- Y4RuCu3, (110)-oriented film, roughly 7 Å in thickness, outermost Cu sites occupied by Ni: HSE06 hybrid DFT work function φ 3.32 eV
- Zr8Tc [R-3], (0001) surface plane: r2SCAN meta-GGA work function φ 3.07 eV
- Hf2ZrC3 [P-3m1], (10-10) surface plane, a half layer of ZrC termination above HfC: r2SCAN meta-GGA work function φ 3.54 eV
- Ho2CuGe6 [Amm2], (011) surface plane, a half layer of Ge termination above Ho, Ge and Ge: r2SCAN meta-GGA work function φ 3.84 eV
- antiperovskite Co3ZnN, (310) surface plane: r2SCAN meta-GGA work function φ 4.48 eV
- BaGaAl [P-6m2], (11-20) surface plane, slab thickness = 8.9 Å: DFT (PBEsol) work function φ 3.12 eV
- Sc2CSb [P6_3/mmc], (10-10) surface plane: r2SCAN meta-GGA work function φ 3.72 eV
- cubic silicon diphosphide, (111) surface plane, a half layer of P termination above 4 Si: r2SCAN meta-GGA work function φ 4.86 eV
- SrAu2Si2 [I4/mmm], (101) surface plane, Sr termination above Au: r2SCAN meta-GGA work function φ 1.90 eV
- IrSbAs [P2_1/c], (001) surface plane, slab thickness = 11.7 Å: r2SCAN meta-GGA work function φ 4.70 eV
- chromium germanium carbide (Cr2GeC) [Pmmn], (001) surface plane: r2SCAN meta-GGA work function φ 4.76 eV
- Cu2MnSn [Fm-3m], (100) surface: r2SCAN meta-GGA work function φ 4.31 eV
- Zr2Sn, (100)-oriented film, roughly 8 Å in thickness, outermost Sn sites occupied by Al: DFT (PBEsol) work function φ 3.65 eV
- Zr2NiP2 [P6_3/mmc], (10-12) surface plane, non-spin-polarized: r2SCAN meta-GGA work function φ 3.57 eV
- ordered Hf1.5Zr0.5N [C2/m], (10-1) surface plane: r2SCAN meta-GGA work function φ 3.93 eV
- Y6P5As [C2/m], (010) surface plane, slab thickness = 6.0 Å: r2SCAN meta-GGA work function φ 3.81 eV
- Sc3SeS2 [Immm], (001) surface plane, a half layer of ScSe termination above S: r2SCAN meta-GGA work function φ 2.93 eV
- YScIr2 [P4/mmm], (001) surface plane, a half layer of Y termination above Ir: r2SCAN meta-GGA work function φ 2.15 eV
- Ag3Sn [I4/mmm], (101) surface plane, a half layer of Sn termination above Ag: r2SCAN meta-GGA work function φ 4.44 eV
- Sr3Au2Zn3 [Cmcm], (021) surface: r2SCAN meta-GGA work function φ 2.70 eV
- cubic YSn3, (100) surface plane, 2 Sn termination above YSn: r2SCAN meta-GGA work function φ 4.40 eV
- Au2Sb [P6_3/mmc], (0001) surface plane, slab thickness = 12.8 Å: TM work function φ 4.61 eV
- Ti3IrO [Cmcm], (130) surface: r2SCAN meta-GGA work function φ 4.05 eV
- Y2GeCl2, free-standing 2D crystal: DFT (PBEsol) work function φ 4.23 eV